With r2SCAN+U, we obtain for NiPdF4 (P21/c) a maximum on-site magnetic moment of 1.75 Bohr magnetons, a saturation magnetisation μ_0M_s of 0.00 T and a FM stabilisation energy against the most favourable competing order of -54 meV per magnetic atom.

With RPBE, we obtain for a (010)-oriented surface of Tb-Mg-Ni-Cd compound Tb₂MgNi₂Cd₂ (Cmmm, No. 65) a RPBE-calculated hydrogen adsorption energy ΔE_H* of -0.09 eV.

With r2SCAN meta-GGA, we obtain for Y₄(Te₄O₁₀)(SO₄)₄ (P1̄, No. 2) a distance to the convex hull of 0.0 meV atom⁻¹, a cohesion energy of 5.03 eV per atom, a ρ of 4.07 g cm⁻³ and a formation energy with SOC of -2.096 eV per atom.

With r2SCAN+rVV10, we obtain for La₄GeSbSe₂ (P2/m, No. 10) an unscreened intraband plasma energy of 3.15 eV, a smallest eigenvalue of the unscreened plasma frequency tensor of 3.09 eV, a lowest plasmon frequency of 0.84 eV, an optical transparency window width ΔE above the plasmon of 0.00 eV, a fraction of incident sunlight absorbed by an opaque specimen of 66 % and a visible light transmission (VLT) through a 10 nm film of 49 %.

Calculations on BiB2O4F (P32) with r2SCAN meta-GGA yield a max. longitudinal piezo coefficient e of 1.33 C/m2, a max. longitudinal piezo coefficient d of 5.8 pC/N, a highest shear-mode piezoelectric charge coefficient of 8.5 pC/N, an absolute value of the hydrostatic piezoelectric charge coefficient of 7.0 pC/N, a highest longitudinal piezoelectric coefficient g of 48.7 mV m/N and a maximum thickness-mode electromechanical coupling coefficient k_t² of 6.9 %.

With r2SCAN+rVV10, we obtain for CeYC₂Cl₂ (Cm, No. 8) a Ce magnetic moment of 0.77 Bohr magnetons.

Calculations on Ge vacancy in Cu2ZnGeTe3S (Cm) with r2SCAN+rVV10 with HSE06 band edges yield a (+2/+1) thermodynamic transition level above the valence band edge of 0.11 eV and a (+2/+1) thermodynamic transition level below the conduction band edge of 0.38 eV.

Calculations on GeB2O4 (Pna21) with r2SCAN meta-GGA yield a ρ of 3.94 g cm⁻³, an energy above the convex hull of competing phases of 45 meV atom⁻¹ and a cohesion energy of 6.11 eV per atom.